DFT results

Q: What does r²SCAN give for baddeleyite-type TiO<sub>2</sub>?
A: The magnetic moment per formula unit is 0.00 μB.

Task: estimate the r²SCAN result for Y<sub>4</sub>Co<sub>2</sub>In<sub>5</sub> in P2/m, #10.
Answer: total magnetic moment 1.26 μB per formula unit

Q: What does PBE give for Mg<sub>2</sub>NiSi in P6<sub>3</sub>/mmc, #194?
A: The magnetic moment per formula unit is 0.00 μB.

Q: What does r²SCAN give for gamma-TaON?
A: The net moment is 0.00 μB/formula unit.